Computed values

When C7H11NO5 (space group P-1) is calculated with r2SCAN+rVV10, the C11 is 28.0 GPa, the C12 is 13.6 GPa, the C13 is 14.4 GPa, the C22 is 25.3 GPa, the C23 is 16.7 GPa and the C33 is 41.8 GPa.
When RbCo2Se3 (space group Cmcm) (at 300 K) is calculated with r2SCAN (remark: metallic, and in good metals electrons carry most of the heat; the lattice part leaves out scattering by electrons, so may be too high), the lattice thermal conductivity is 0.62 W/mK, the phonon thermal conductivity of the isotopically pure crystal is 0.62 W/mK, the lattice contribution to the thermal conductivity with 100 nm grains is 0.57 W/mK, the phononic thermal diffusivity is 0.41 mm²/s, the C_V/V is 1.51 MJ/(m³ K) and the heat-capacity-weighted anharmonic linewidth (% of frequency) is 4.2.
We ran GW (G0W0@HSE06) on TiTaO4 (space group I4_1md) and found that its calculated direct band gap is 2.42 eV, its calculated SOC-corrected band gap is 2.35 eV, its QP renormalization factor Z_VBM is 0.74 and its Z_CBM is 0.80.
We ran r2SCAN on BaInF5 (space group C2/c) and found that its bulk-to-shear modulus ratio is 3.49, its longitudinal sound velocity is 4.36 km/s, its shear wave velocity is 1.98 km/s, its average sound velocity is 2.24 km/s, its θ_Debye is 246 K and its theoretical minimum κ_L is 0.63 W/mK.